Calculated properties

TbNi2B2 (C2/c) by r2SCAN -> Bader volume averaged over Tb sites 15.6 Å3, Bader volume averaged over Ni sites 12.8 Å3, Bader volume averaged over B sites 9.5 Å3
La5CoSn2 (Pbam) by r2SCAN -> Bader volume averaged over La sites 27.6 Å3, Bader volume averaged over Co sites 29.4 Å3, Bader volume averaged over Sn sites 43.3 Å3
ScPt6Cu (P4/mmm) by r2SCAN -> Bader volume averaged over Sc sites 8.9 Å3, Bader volume averaged over Pt sites 17.0 Å3, Bader volume averaged over Cu sites 10.1 Å3
NaVMoO6 (Cm) by r2SCAN -> Bader volume averaged over Na sites 8.4 Å3, Bader volume averaged over V sites 6.9 Å3, Bader volume averaged over Mo sites 9.2 Å3, Bader volume averaged over O sites 15.2 Å3
Zr3PtGa3 (C2/m) by r2SCAN -> Bader volume averaged over Zr sites 15.8 Å3, Bader volume averaged over Pt sites 23.8 Å3, Bader volume averaged over Ga sites 19.7 Å3
Ti3VN4 (Pm-3m) by r2SCAN -> Bader volume averaged over Ti sites 7.6 Å3, Bader volume averaged over V sites 8.0 Å3, Bader volume averaged over N sites 11.1 Å3
UFe2B6 (Immm) by r2SCAN -> Bader volume averaged over U sites 16.8 Å3, Bader volume averaged over Fe sites 8.8 Å3, Bader volume averaged over B sites 7.5 Å3
KGa3I8 (C2/m) by r2SCAN+rVV10 -> Bader volume averaged over K sites 24.6 Å3, Bader volume averaged over Ga sites 18.7 Å3, Bader volume averaged over I sites 51.4 Å3